DFT results

ZrCuAl (Imma) / derived from the RPA on the volume (on r2SCAN's orbitals) / density calculated in the random-phase approximation: 6.22 g/cm³